DFT results

Task: estimate the r2SCAN meta-GGA result for Ni9SnSb2 (space group P4/mmm).
Answer: reflectance at a wavelength of 450 nm 46 %, reflectance at a wavelength of 550 nm 60 %, reflectance at a wavelength of 633 nm 66 % and reflectance at a wavelength of 650 nm 67 %

Q: What does GGA-PBEsol give for AgCuGa2SeSTe2 (space group P1)?
A: The Voigt–Reuss–Hill shear modulus is 22.74 GPa, the Young's modulus E in the Hill approximation is 60.47 GPa, the maximum zone-centre vibrational frequency of the computational cell is 309.0 cm⁻¹, the AgCuGa2Se2Te2–AgCuGa2S2Te2 mixing energy (C2 endmembers as reference) is -1.418 meV atom⁻¹, the VRH Poisson's ratio is 0.330 and the longitudinal acoustic velocity (polycrystalline average) is 3.952 km s⁻¹.

Q: What does EAM (force field) give for Ta4W (space group R-3m) (-1.5% strain applied along the [11-20] axis)?
A: The lowest optical-branch frequency at the BZ center (negative for an imaginary mode) is 112.7 cm⁻¹.

Task: estimate the r2SCAN meta-GGA result for Hf2S (space group P63/mmc).
Answer: shear elastic modulus 82 GPa and tensile modulus 205 GPa

Q: What does r2SCAN+rVV10 give for FrKSnS3 (space group C2/m)?
A: The centroid of the occupied S 3p PDOS (E_VBM = 0) is -1.22 eV.

Task: estimate the SevenNet-l3i5 (machine-learned potential) result for ScNi2Ge2 (space group I4/mmm).
Answer: Voigt–Reuss–Hill shear modulus 23.46 GPa, Young's modulus E in the Hill approximation 65.93 GPa, C11 127.3 GPa, C12 99.34 GPa, C13 110.7 GPa and C33 173.3 GPa

Task: estimate the r2SCAN+rVV10 result for Fr2EuBr4 (space group I4/mmm).
Answer: electron band mass 0.35 m0

Task: estimate the LAK result for Mg5HgS4Se2 (space group P3m1) ((11-20) biaxial strain, ε∥ = -4.5%, ε⊥ = 0).
Answer: lowest photon energy hν with α ≥ 10 μm⁻¹ 4.091 eV, reflectance at 589 nm 16.23 %, n(589 nm) 2.349, 589 nm extinction coefficient 0.039, n(193 nm) 3.025 and 193 nm extinction coefficient 0.892

Q: What does r2SCAN + SOC give for Ni2Ir (space group P-3m1)?
A: The Ni orbital moment for magnetization along the c axis is 0.061 μB.

Q: What does r2SCAN+rVV10 give for Li2C2N8·2H2O (space group P-1)?
A: The bulk-to-shear modulus ratio is 2.86, the longitudinal sound velocity is 5.37 km s⁻¹, the vt is 2.62 km s⁻¹, the vm is 2.95 km s⁻¹, the Debye temperature TD is 410 K and the glass limit of κ_lat is 1.3 W/(m K).

Task: estimate the r2SCAN meta-GGA result for Tl2Ra3O5Cl2 (space group I4/mmm).
Answer: atomic volume 21.1 A^3/atom

Q: What does r2SCAN meta-GGA give for RhPt4Cu3 (space group I4/mmm)?
A: The DOS at EF is 0.58 per eV per atom.

Q: What does r2SCAN+U give for MgMn4O4F6 (space group P1)?
A: The shear elastic modulus is 38.9 GPa, the tensile modulus is 103 GPa, the Poisson's ratio is 0.32, the crystallographic density Dx is 4.07 g/cm3, the inverse volume compressibility is 90.8 GPa and the universal anisotropy factor AU is 1.8.

Q: What does HSE06 hybrid DFT give for a molybdenum atom occupying a hafnium site in amorphous Hf18.18Si18.18N18.18O45.45 (remark: this method missed its lab check in oxides; a learned potential made the glass)?
A: The std. dev. over sites, vertical level vs. VBM, +2 → +1 is 0.39 eV, the std. dev. over sites, vertical level vs. VBM, +1 → 0 is 0.43 eV, the std. dev. over sites, vertical level vs. VBM, 0 → +1 is 0.41 eV, the std. dev. over sites, vertical level vs. VBM, 0 → -1 is 0.16 eV and the std. dev. over sites, vertical level vs. VBM, -1 → 0 is 0.48 eV.

Q: What does vdW-DF-cx give for Tl3CuNb2Se12 (space group P21/c)?
A: The formation energy from the elements is -0.44 eV per atom.

Q: What does r2SCAN meta-GGA give for TaCoRuIr (space group Pmmm)?
A: The DOS at EF is 0.65 per eV per atom.